{"formula": "intermetallic SrCo2Ga2", "sg": "Fddd, #70", "xc": "r²SCAN", "energy above hull [meV/atom]": 215, "cohesive energy [eV/atom]": 3.53, "states at Fermi level [per eV per atom]": 0.24, "unenhanced Sommerfeld coefficient [mJ/(mol K²)]": 2.90, "density [g/cm³]": 6.12}
{"formula": "Ba4ZnGa", "sg": "P4/mmm", "xc": "r2SCAN+rVV10", "energy above hull [meV/atom]": 6, "cohesive energy [eV/atom]": 2.51, "states at Fermi level [per eV per atom]": 0.63, "unenhanced Sommerfeld coefficient [mJ/(mol K²)]": 8.94, "density [g/cm³]": 4.43}
{"formula": "lanthanum yttrium scandium selenide La4YSc3Se8", "sg": "R-3m, #166", "xc": "r²SCAN", "energy above hull [meV/atom]": 37, "cohesive energy [eV/atom]": 5.29, "states at Fermi level [per eV per atom]": 0.54, "unenhanced Sommerfeld coefficient [mJ/(mol K²)]": 20.5, "density [g/cm³]": 5.93}
{"formula": "intermetallic Y2Zn2Sn", "sg": "P4/mbm, #127", "xc": "r²SCAN", "energy above hull [meV/atom]": 44, "cohesive energy [eV/atom]": 3.48, "states at Fermi level [per eV per atom]": 0.31, "unenhanced Sommerfeld coefficient [mJ/(mol K²)]": 3.65, "density [g/cm³]": 6.30, "formation energy with spin-orbit coupling [eV/atom]": -0.590}
{"formula": "LaY2Fe9", "sg": "R-3m", "xc": "r²SCAN", "energy above hull [meV/atom]": 90, "cohesive energy [eV/atom]": 4.44, "states at Fermi level [per eV per atom]": 0.88, "unenhanced Sommerfeld coefficient [mJ/(mol K²)]": 25.0, "density [g/cm³]": 7.01}
{"formula": "Bi2 Pd6 Si1", "sg": "Immm, #71", "xc": "r²SCAN", "energy above hull [meV/atom]": 91, "cohesive energy [eV/atom]": 4.09, "states at Fermi level [per eV per atom]": 0.33, "unenhanced Sommerfeld coefficient [mJ/(mol K²)]": 7.11, "density [g/cm³]": 10.64, "formation energy with spin-orbit coupling [eV/atom]": -0.298}
{"formula": "HfTi5Fe4", "sg": "P4/mmm", "xc": "r²SCAN", "energy above hull [meV/atom]": 50, "cohesive energy [eV/atom]": 4.98, "states at Fermi level [per eV per atom]": 0.53, "unenhanced Sommerfeld coefficient [mJ/(mol K²)]": 12.6, "density [g/cm³]": 7.61, "formation energy with spin-orbit coupling [eV/atom]": -0.139}
{"formula": "intermetallic IrAl5", "sg": "I4/mcm, #140", "xc": "r²SCAN", "energy above hull [meV/atom]": 10, "cohesive energy [eV/atom]": 4.67, "states at Fermi level [per eV per atom]": 0.26, "unenhanced Sommerfeld coefficient [mJ/(mol K²)]": 3.66, "density [g/cm³]": 5.45, "formation energy with spin-orbit coupling [eV/atom]": -0.487}
{"formula": "intermetallic Ca3Mg7Zn2", "sg": "R-3m, #166", "xc": "r²SCAN", "energy above hull [meV/atom]": 31, "cohesive energy [eV/atom]": 1.88, "states at Fermi level [per eV per atom]": 0.59, "unenhanced Sommerfeld coefficient [mJ/(mol K²)]": 16.6, "density [g/cm³]": 2.30}
{"formula": "Ge2 La6 Sn1 Te3", "sg": "C2/m, #12", "xc": "r2SCAN+rVV10", "energy above hull [meV/atom]": 21, "cohesive energy [eV/atom]": 5.17, "states at Fermi level [per eV per atom]": 0.11, "unenhanced Sommerfeld coefficient [mJ/(mol K²)]": 3.1, "density [g/cm³]": 6.14, "formation energy with spin-orbit coupling [eV/atom]": -1.464}
{"formula": "intermetallic BaAg4Al", "sg": "P-6m2, #187", "xc": "r²SCAN", "energy above hull [meV/atom]": 64, "cohesive energy [eV/atom]": 3.02, "states at Fermi level [per eV per atom]": 0.48, "unenhanced Sommerfeld coefficient [mJ/(mol K²)]": 6.84, "density [g/cm³]": 7.34}
{"formula": "intermetallic Pd12Cu3Ga", "sg": "P4/mmm, #123", "xc": "r²SCAN", "energy above hull [meV/atom]": 27, "cohesive energy [eV/atom]": 4.14, "states at Fermi level [per eV per atom]": 1.02, "unenhanced Sommerfeld coefficient [mJ/(mol K²)]": 38.6, "density [g/cm³]": 11.19}
{"formula": "C24H24F6PS16", "sg": "P-1, #2", "xc": "r2SCAN+rVV10", "energy above hull [meV/atom]": 147, "cohesive energy [eV/atom]": 4.46, "states at Fermi level [per eV per atom]": 0.06, "unenhanced Sommerfeld coefficient [mJ/(mol K²)]": 9.2, "density [g/cm³]": 1.91}
{"formula": "SrCu4In2", "sg": "I4/mcm", "xc": "r²SCAN", "energy above hull [meV/atom]": 79, "cohesive energy [eV/atom]": 3.35, "states at Fermi level [per eV per atom]": 0.45, "unenhanced Sommerfeld coefficient [mJ/(mol K²)]": 7.35, "density [g/cm³]": 7.31}
{"formula": "strontium calcium gold nitride SrCa2AuN", "sg": "P4/mmm, #123", "xc": "r²SCAN", "energy above hull [meV/atom]": 95, "cohesive energy [eV/atom]": 3.61, "states at Fermi level [per eV per atom]": 0.48, "unenhanced Sommerfeld coefficient [mJ/(mol K²)]": 5.70, "density [g/cm³]": 5.25, "formation energy with spin-orbit coupling [eV/atom]": -0.783}
{"formula": "Ni2AuAl3", "sg": "P4/mmm", "xc": "r²SCAN", "energy above hull [meV/atom]": 50, "cohesive energy [eV/atom]": 4.45, "states at Fermi level [per eV per atom]": 0.30, "unenhanced Sommerfeld coefficient [mJ/(mol K²)]": 4.20, "density [g/cm³]": 8.31, "formation energy with spin-orbit coupling [eV/atom]": -0.545}
{"formula": "C14 SrMg2", "xc": "r²SCAN", "energy above hull [meV/atom]": 0.0, "cohesive energy [eV/atom]": 1.85, "states at Fermi level [per eV per atom]": 0.67, "unenhanced Sommerfeld coefficient [mJ/(mol K²)]": 4.71, "density [g/cm³]": 2.40}
{"formula": "scandium magnesium carbide Sc3MgC4", "sg": "Immm, #71", "xc": "r²SCAN", "energy above hull [meV/atom]": 30, "cohesive energy [eV/atom]": 5.99, "states at Fermi level [per eV per atom]": 0.24, "unenhanced Sommerfeld coefficient [mJ/(mol K²)]": 4.48, "density [g/cm³]": 3.55}
{"formula": "protactinium nickel zinc germanide Pa2Ni3ZnGe4", "sg": "P-4m2, #115", "xc": "r²SCAN", "energy above hull [meV/atom]": 16, "cohesive energy [eV/atom]": 4.90, "states at Fermi level [per eV per atom]": 0.44, "unenhanced Sommerfeld coefficient [mJ/(mol K²)]": 10.3, "density [g/cm³]": 10.21, "formation energy with spin-orbit coupling [eV/atom]": -0.539}
{"formula": "intermetallic TaNb5Mo6", "sg": "Immm, #71", "xc": "r²SCAN", "energy above hull [meV/atom]": 1, "cohesive energy [eV/atom]": 6.30, "states at Fermi level [per eV per atom]": 0.56, "unenhanced Sommerfeld coefficient [mJ/(mol K²)]": 16.0, "density [g/cm³]": 10.14, "formation energy with spin-orbit coupling [eV/atom]": -0.143}
{"formula": "intermetallic Fe7Al12", "sg": "P-1, #2", "xc": "r²SCAN", "energy above hull [meV/atom]": 23, "cohesive energy [eV/atom]": 4.22, "states at Fermi level [per eV per atom]": 0.38, "unenhanced Sommerfeld coefficient [mJ/(mol K²)]": 16.9, "density [g/cm³]": 4.61}
{"formula": "intermetallic Pd3PtAg2", "sg": "P2_1/m, #11", "xc": "r²SCAN", "energy above hull [meV/atom]": 36, "cohesive energy [eV/atom]": 3.99, "states at Fermi level [per eV per atom]": 0.93, "unenhanced Sommerfeld coefficient [mJ/(mol K²)]": 13.14, "density [g/cm³]": 12.9, "formation energy with spin-orbit coupling [eV/atom]": -0.031}
{"formula": "intermetallic Hf2PdGa", "sg": "Amm2, #38", "xc": "r²SCAN", "energy above hull [meV/atom]": 54, "cohesive energy [eV/atom]": 5.51, "states at Fermi level [per eV per atom]": 0.79, "unenhanced Sommerfeld coefficient [mJ/(mol K²)]": 7.40, "density [g/cm³]": 11.99, "formation energy with spin-orbit coupling [eV/atom]": -0.592}
{"formula": "intermetallic Pd2Cu5Au5", "sg": "C2/m, #12", "xc": "r²SCAN", "energy above hull [meV/atom]": 55, "cohesive energy [eV/atom]": 3.78, "states at Fermi level [per eV per atom]": 0.27, "unenhanced Sommerfeld coefficient [mJ/(mol K²)]": 7.6, "density [g/cm³]": 14.29, "formation energy with spin-orbit coupling [eV/atom]": -0.060}